CaCl2 (Fm-3m) was studied in DFT (PBEsol), where its largest normal-mode wavenumber at the simulation cell's Brillouin-zone center equals 227.0 cm⁻¹.

BaNbP₂O₈ (C2/m) (+2.25% axial strain along [100] at fixed cross-section) was studied in DFT (PBEsol), where its lowest optical phonon frequency at Γ (imaginary shown as negative) equals 49.09 cm⁻¹.

Mg₄MnO₅(201) (C2/m) (a half layer of O termination above Mg and O, from the bulk band edges) was studied in HSE06 hybrid DFT, where its surface electron affinity equals 0.61 eV.

Within EAM (force field), Ta₄Pd (Fmmm) (remark: doubtful: it relaxed to a cell whose proportions differ from the given one's by over 8%) is found to have a lowest optical phonon frequency at Γ (imaginary shown as negative) of 35.54 cm⁻¹.

Within r2SCAN+U, Tl₂Nb₆VCl₁₈ (R-3) (600 K) is found to have a 100 × F_cubic/F_harmonic at classical thermal displacements of 22, a percentage contribution of four-phonon processes to the scattering of heat-carrying phonons of 33 and a percentage contribution of tunneling to thermal conductivity of 68.

Within r2SCAN shifted to the HSE06 gap, Li₂AgTcF₈ (Cmmm) is found to have a RI (long-wavelength limit) of 1.78, an ion-clamped dielectric constant of 3.17, a refractive index at 589 nm of 2.05, a static electronic birefringence of 0.366, a birefringence at a wavelength of 589 nm of 0.832 and a direct absorption onset at α = 1 μm⁻¹ of 2.22 eV.

Within r2SCAN meta-GGA, BaNiSn₃ (I4mm) is found to have a V/N of 25.6 A^3/atom.

Within r2SCAN meta-GGA, LaAg3Au (P21/m) is found to have a ρλ along the worst axis of 22.2 ×10⁻¹⁶ Ω m².

Within DFT (PBEsol), AgLaCoAl2 (P4/mmm) is found to have a second-order elastic constant C33 of 210.6 GPa, a second-order elastic constant C44 of 11.94 GPa and a Poisson's ratio (Hill) of 0.321.

Within HSE06 hybrid DFT, Si-site C in quartz (silicon dioxide) (P3₂21) (remark: some electrons of C_Si(-2) may be the host's own; the host may rearrange around C_Si(-2)) is found to have a metastable (-2/-1) CTL above the VBM of 7.36 eV and a metastable (-2/-1) CTL below the CBM of 0.42 eV.

BiGaRuO₆ (P4₂nm) was studied in r2SCAN meta-GGA, where its square root of the c-axis mean-square displacement (MSD) of O at 298 K equals 0.066 angstrom and its rms displacement of O perpendicular to c at 298 K equals 0.082 angstrom.

MgGa₂Se₂S₂ (R-3m) was studied in HSE06+D3, where its theoretical direct gap E_g^dir equals 2.51 eV, its theoretical band gap with SOC equals 2.46 eV, its density ρ equals 4.23 g/cc and its energy relative to competing phases equals -9 meV atom⁻¹.

Within r2SCAN meta-GGA, LaCoSi3 (I4mm) is found to have a plasma energy ħω_p along a of 4.0 eV and a plasma energy along the c axis of 3.5 eV.

Within r2SCAN meta-GGA, CaLa2Mg6 (P6/mmm) is found to have a real dielectric function ε_1(633 nm) of -14 and an Im(ε) at 633 nm of 18.

Within r2SCAN+U, ThNpO₄ (P4/mmm) is found to have an ω_max(Γ) without LO-TO splitting of 601 cm⁻¹, a strength of the most intense infrared absorption line normalised to the summed strength of all lines of 66 %, an IR intensity of the strongest mode of 3983 km/mol per formula unit, a total IR intensity per unit volume of 71.33 km/mol per Å³ and a frequency of the most intense IR-active mode of 286 cm⁻¹.

CrCoIrAl (F-43m) was studied in r2SCAN meta-GGA, where its mean Bader basin volume V_Bader of Cr equals 9.5 Å³, its mean Bader basin volume V_Bader of Co equals 13.0 Å³, its mean Bader basin volume V_Bader of Ir equals 23.4 Å³ and its mean Bader basin volume V_Bader of Al equals 4.8 Å³.

Within DFT (PBEsol), Sr₂Pt₄AgBi₃ (P-4m2) is found to have a formation energy per atom of -0.47 eV atom⁻¹.

Within r2SCAN+rVV10, MnPd₂O₆ (P-31m) (600 K) is found to have an intragrain lattice thermal conductivity along a for a grain size of 100 nm of 40 W m⁻¹ K⁻¹, a b-axis lattice thermal conductivity of a single 100 nm grain of 40 W m⁻¹ K⁻¹ and a κ_L along c in a single 100 nm grain of 1.9 W m⁻¹ K⁻¹.

Within r2SCAN+U+rVV10, Mg₂VCl₆ (C2/m) is found to have a largest spin magnetic moment in an atom-centered sphere of 2.49 Bohr magnetons.

Interstitial H in PdBe4Zn (F-43m) was studied in r2SCAN meta-GGA, where its change in total magnetic moment of the cell on adding one H atom equals 0.00 Bohr magnetons.

ZrMnFe(013) (Amm2) was studied in r2SCAN meta-GGA, where its E_surf equals 2.21 J/m².

Within DFT (PBEsol), Pb₃SiGe₄ (Pmm2) is found to have a polycrystalline longitudinal sound velocity of 3.283 km s⁻¹, an isotropic aggregate V_S of 1.688 km s⁻¹ and a Θ_D (elastic) of 184.1 K.

WFe₂Zn (Fm-3m) was studied in r2SCAN meta-GGA, where its W 5d contribution to N(E_F) in states per eV per W atom equals 0.18, its Fe 3d contribution to N(E_F) in states per eV per Fe atom equals 0.38 and its Zn 3d contribution to N(E_F) in states per eV per Zn atom equals 0.010.

ordered Zr₀.₅Ti₀.₅CoCuIn (P-4m2) (biaxially strained by +0.8% in the (110) plane) was studied in r2SCAN meta-GGA, where its density of states within about 0.2 eV of the Fermi energy equals 0.880 states/eV per atom, its E_strain equals 1.045 meV atom⁻¹ and its mean in-plane normal stress in the tension-positive convention equals 1.371 GPa.

4H-zinc(II) selenide was studied in r2SCAN meta-GGA (remark: signs depend on the cell's orientation), where its second-order non-linear optical coefficient d33 equals 25.4 pm/V and its second-order non-linear optical coefficient d31 equals -11.5 pm/V.

UPd₂Si₂ (I4/mmm) was studied in PBEsol+SOC, where its net spin moment equals 0.00 μB per atom.

HfTi₂GeO₈ (Pmmm) was studied in DFT (PBEsol), where its theoretical bandgap equals 1.32 eV.

ErRhGe (Pnma) was studied in r2SCAN meta-GGA, where its reflection dip wavelength λ_dip equals 630 nm and its reflectivity at the dip wavelength equals 42 %.

Ni₂AuSn₂ (P3m1) (at 3 GPa) was studied in PET-OMat-S (machine-learned potential), where its V/N equals 17.0 A^3/atom.

Within r2SCAN meta-GGA, BaCu2P2 (Cmme) is found to have an a-axis length of 6.067 angstrom, a b lattice parameter of 6.070 angstrom and a unit cell dimension c of 9.913 angstrom.

ordered CdS₀.₅Se₀.₅ (I4₁/amd) (at 2 GPa) was studied in r2SCAN meta-GGA, where its a-axis length equals 5.530 angstrom, its unit cell dimension c equals 11.04 angstrom, its density ρ equals 6.608 g/cc, its ⟨d_NN⟩ equals 2.703 angstrom and its average Cd-site bond length (6 nearest neighbors) equals 2.764 angstrom.

Within r2SCAN meta-GGA, the (10-11) surface of TiMoC2 (R-3m) (ending in half a plane of Ti over C) is found to have a workfunction of 2.70 eV.